DFT results

Compound  Symmetry  Case  Method  Remark  Result
Ag$_2$SiF$_6$  C2/m, no. 12  -  HSE06  -  electronic permittivity 2.30; refractive index 1.52; birefringence 0.022; reflectance below the gap 0.042; electronic polarisability 8.43 Å³ per formula unit
intermetallic MnFe$_3$  I4/mmm, no. 139  -  r2SCAN  -  elastic constant (C11) 289 GPa; elastic constant (C12) 37.5 GPa; elastic constant (C13) 120 GPa; elastic constant (C33) 174 GPa; elastic constant (C44) 126 GPa; elastic constant (C66) 24.0 GPa
YbFe2Ge2  I4/mmm  spins alternating (110) planes  r2SCAN+rVV10  -  volume 16.5 Å³ per atom
AgSn4Se8  R-3m  -  r2SCAN+rVV10  -  theoretical band gap 0.00 eV
intermetallic CrCo$_4$Ga$_3$  P4/mmm, no. 123  at a pressure of 12 GPa  PBEsol  -  volume 10.8 Å³ per atom
GeO$_2$ (101) surface  I4$_1$/amd, no. 141  -  r2SCAN  -  surface energy 0.94 J/m²
palladium platinum sulfide PdPt$_3$S$_8$  R$\bar{3}$m, no. 166  -  HSE06  -  electronic permittivity 11.4; refractive index 3.37; birefringence 1.338; reflectance below the gap 0.294; electronic polarisability 43.9 Å³ per formula unit
In2CrF6  C2/m  -  r2SCAN+U+rVV10  -  field gradient Vzz (In) -10.4 ×10²¹ V/m²; field gradient's asymmetry (In) 0.93; quadrupole coupling size (In) 194 MHz; highest NQR line (In) 30.0 MHz; field gradient Vzz (Cr) 0.47 ×10²¹ V/m²; field gradient's asymmetry (Cr) 0.63
intermetallic ScZr$_2$  P6/mmm, no. 191  -  r2SCAN  metallic, and in good metals electrons carry most of the heat  bulk over shear modulus 1.56; longitudinal sound speed 5.34 km/s; transverse sound speed 3.14 km/s; mean sound speed 3.48 km/s; Debye temperature 364 K; minimum lattice thermal conductivity 0.80 W/(m K)
TiAl(101) on SnO2(110) (rutile structure)  -  -  r2SCAN+rVV10  this method failed its lab check  work of separation 2.72 J/m²; work of adhesion (at most twice the metal's surface energy) 2.72 J/m²; contact angle 71 degrees
C$_6$H$_{18}$Si$_2$Po  C2/c, no. 15  -  PBE0  -  theoretical band gap 4.99 eV
intermetallic Nb$_6$NiAl$_2$  P$\bar{6}$2m, no. 189  -  r2SCAN  -  formation energy -0.19 eV per atom
CoPtNiSi6  No. 156  neutral Pt monovacancy (V(Pt)), 36-atom cell  MS-PBEl  -  density of states within about 0.4 eV of the Fermi level 0.232 states/eV per atom
fcc Ag(100)/orthorhombic OsP$_2$(101)  -  -  r2SCAN+rVV10  this method failed a lab check: work of separation  work of separation 2.22 J/m²
Ag$_2$GeS$_3$  P2$_1$/c, no. 14  -  r2SCAN, quasi-harmonic to first order  -  mean linear thermal expansion at 300 K by r2SCAN 21.1 10⁻⁶/K; mean Grüneisen parameter at 300 K by r2SCAN 1.39; thermal pressure coefficient at 300 K by r2SCAN 2.37 MPa/K; thermal expansion along a at 300 K by r2SCAN 42.5 10⁻⁶/K; thermal expansion along b at 300 K by r2SCAN 15.0 10⁻⁶/K; thermal expansion along c at 300 K by r2SCAN 21.7 10⁻⁶/K
intermetallic BaCaAu$_4$  P6/mmm, no. 191  -  r2SCAN  -  elastic constant (C11) 110 GPa; elastic constant (C12) 83.7 GPa; elastic constant (C13) 35.4 GPa; elastic constant (C33) 66.6 GPa; elastic constant (C44) 19.1 GPa
Sr2NiZnGa2  Ibam  -  r2SCAN  -  interband ε2 (0.5 eV) 63; interband ε2 (0.75 eV) 32; interband ε2 (1 eV) 16; interband ε2 (1.25 eV) 18; interband ε2 (1.5 eV) 23; interband ε2 (2 eV) 14
intermetallic Sc$_3$Co$_3$Ga$_8$  Immm, no. 71  -  r2SCAN  -  nearest neighbours (Co–Ga) 2.46 Å; nearest neighbours (Ga–Ga) 2.48 Å; nearest neighbours (Co–Co) 2.54 Å; nearest neighbours (Sc–Co) 2.74 Å; nearest neighbours (Sc–Ga) 2.89 Å
Ta$_2$FeCoRh$_2$Zn$_2$  P$\bar{4}$m2, no. 115  -  r2SCAN  -  nearest neighbours (Ta–Fe) 2.61 Å; nearest neighbours (Ta–Rh) 2.61 Å; nearest neighbours (Co–Zn) 2.62 Å; nearest neighbours (Rh–Zn) 2.62 Å
intermetallic Fe$_2$CoPt$_2$Ni (110) surface  P4mm, no. 99  3.7 Å slab  PBEsol  -  surface energy 2.46 J/m²
amorphous Ge36Sb30Te34  -  -  r2SCAN+rVV10  a learned potential made the glass  density 5.639 g/cm³; Young's modulus 28.588 GPa; mean coordination 3.103; mean bond length 2.715 Å; formation energy 0.091 eV/atom
InSbSe  Pnma, no. 62  -  r2SCAN+rVV10  -  mean surface energy of the equilibrium shape 0.56 J/m²; share of the equilibrium shape on its main form of face 49 %; flatness of the equilibrium shape 1.42; elongation of the equilibrium shape 1.1; sphericity of the equilibrium shape 0.889; formation energy of a 5 nm particle -0.318 eV per atom
intermetallic W$_2$Mo$_2$Ir$_3$Pt  Cmm2, no. 35  -  HSE06  doubtful: it includes the strain energy of another functional's geometry  formation energy -0.36 eV per atom
intermetallic Pt$_5$Au$_3$  Pmmm, no. 47  -  r2SCAN  -  theoretical band gap 0.00 eV
intermetallic Ca$_3$Ga$_2$Al$_9$  Immm, no. 71  -  r2SCAN  -  plasma frequency 4.55 eV; rms Fermi velocity 7.18 ×10⁵ m/s; resistivity times mean free path 18.5 ×10⁻¹⁶ Ω m²; lowest plasma frequency 3.79 eV; highest plasma frequency 5.14 eV; resistivity times mean free path along best axis 14.6 ×10⁻¹⁶ Ω m²
NF3  P213  -  HSE06  -  theoretical band gap 9.09 eV
Rb$_3$K(SeO$_3$)$_2$  P$\bar{3}$m1, no. 164  -  HSE06  -  theoretical band gap 5.65 eV
titanium copper aluminum germanide Ti$_3$CuAl$_3$Ge$_2$  P$\bar{6}$2m, no. 189  -  r2SCAN  -  interband ε2 (0.5 eV) 77; interband ε2 (0.75 eV) 49; interband ε2 (1 eV) 32; interband ε2 (1.25 eV) 27; interband ε2 (1.5 eV) 25; interband ε2 (2 eV) 19
CeVSbO$_6$  P$\bar{3}$1c, no. 163  -  r2SCAN+U  -  net magnetic moment 0.22 μB per atom
Nb$_2$PtSe$_2$S$_4$  C2/m, no. 12  -  r2SCAN+rVV10  -  elastic constant (C44) 22.9 GPa; elastic constant (C55) 19.1 GPa; elastic constant (C66) 12.3 GPa; elastic constant (C15) 2.6 GPa; elastic constant (C25) 4.3 GPa; elastic constant (C35) 22.9 GPa
niobium silicide NbSi  Pnma, no. 62  -  r2SCAN  -  elastic constant (C11) 284 GPa; elastic constant (C12) 153 GPa; elastic constant (C13) 127 GPa; elastic constant (C22) 278 GPa; elastic constant (C23) 141 GPa; elastic constant (C33) 384 GPa
cadmium beryllium oxide CdBeO$_2$  P4/nmm, no. 129  -  r2SCAN  -  density 5.76 g/cm³; energy above competing phases 288 meV/atom; cohesive energy 4.47 eV/atom